Computed values

GGA-PBEsol run on monoclinic MgSiTa₂O₈ [P2] finished: volume of the unit cell = 121.6 Å³, number of atoms in the cell = 12, volume per atom = 10.13 Å³
rev-vdW-DF2 run on monoclinic Hg₃Se₂Br₂ [C2/m] finished: volume of the unit cell = 1648 Å³, number of atoms in the cell = 56
r²SCAN run on triclinic NaLi₃SiO₄ [P1] finished: volume of the unit cell = 451.3 Å³, number of formula units Z = 5
HSE run on orthorhombic Co-Ni-Cu-Al compound Co₂NiCuAl₄ [Amm2] finished: volume of the unit cell = 188.0 Å³, number of formula units Z = 2